Calculated properties

| crystal | space group | system | functional | result |
|---|---|---|---|---|
| GeTa2O6 | Cc | W on Ta's site, site 4a at 0.33 0.25 0.03 | HSE | (0/1+) CTL above the VBM 2.06 eV; donor ionization energy (0/1+) 1.24 eV; acceptor ionization energy (1-/0) 2.62 eV; (1-/0) CTL below the CBM 0.68 eV |
| Na$_{3}$SmBr$_{6}$ | R-3, rhombohedral | Zr-on-Sm substitution (Zr$_{Sm}$) | r²SCAN+rVV10 with HSE06 band edges | ZPL (h⁺ capture at q = 0) 3.31 eV; lattice relaxation energy for hole capture by the 0 charge state 0.67 eV; mean phonon energy ħω for hole capture at q = 0 22 meV; lower bound on the electron–phonon coupling strength (Huang–Rhys S) for hole capture at defect charge 0 30.0; classical activation energy for non-radiative capture of a hole by the defect with charge 0 2.60 eV; E$_{em}$ (radiative h⁺ capture, initial charge 0) 2.64 eV |